formula  space group  functional  result
Cl4 Rb2 V1  I4/mmm  HSE06 hybrid DFT  calculated energy band gap 4.03 eV
Br1 Ca2 Fe1 O3  P4/nmm  r2SCAN+U+rVV10  bulk elastic modulus 56 GPa
TlPbRhF6  P-31c  r2SCAN meta-GGA  electron effective mass for density of states calculations 9.2 m0; conduction-band effective DOS at 300 K 7e+20 cm⁻³; energy difference between the first and second conduction bands 0.00 eV; hole effective mass m_h* 12 m0; hole DOS mass m_dh 18 m0; N_V (300 K) 1.9e+21 cm⁻³
Co3 I7 Te1  P1  r2SCAN+U+rVV10  energy above the ground-state hull 153 meV atom⁻¹; density 4.87 g cm⁻³; spin-orbit-corrected formation energy per atom -0.080 eV/atom